First-principles data

| compound | theory | remark | result |
|---|---|---|---|
| largely disordered Tl3Mg on amorphous ZrO2 with 7 O/nm² between them | r2SCAN | a learned potential made the glass | separated-electrode WF 4.228 eV |
| LuPt/a-HfO2 interface | r2SCAN | a learned potential made the glass | separated-electrode WF 3.19 eV; work of separation with slabs frozen at the interface geometry 2.94 J/m² |
| Sn on amorphous HfO2 | r2SCAN | a learned potential made the glass | separated-electrode WF 4.227 eV; work of separation with slabs frozen at the interface geometry 0.501 J/m² |
| crystalline Pb/a-Al2O3 interface | r2SCAN | a learned potential made the glass | separated-electrode WF 3.797 eV; work of separation with slabs frozen at the interface geometry 0.400 J/m² |
| Pb3Mo on amorphous Al2O3 | r2SCAN | a learned potential made the glass | separated-electrode WF 3.889 eV; work of separation with slabs frozen at the interface geometry 0.263 J/m² |
| crystalline Ag3Ti on amorphous Al2O3 | r2SCAN | a learned potential made the glass | separated-electrode WF 3.950 eV; work of separation with slabs frozen at the interface geometry 1.907 J/m² |
| crystalline NbPd/a-ZrO2 interface, interfacial oxygen 2 nm⁻² | r2SCAN | a learned potential made the glass | separated-electrode WF 4.997 eV; work of separation with slabs frozen at the interface geometry 3.469 J/m² |
| Sr3Ta/a-Al2O3 interface | r2SCAN | a learned potential made the glass | separated-electrode WF 2.550 eV |
| crystalline V3TaC4/a-ZrO2 interface, interfacial oxygen 4.5 nm⁻² | r2SCAN | a learned potential made the glass | separated-electrode WF 5.233 eV |
| crystalline Ti3VN4/a-HfO2 interface, interfacial oxygen 4.5 nm⁻² | r2SCAN | a learned potential made the glass | separated-electrode WF 6.166 eV |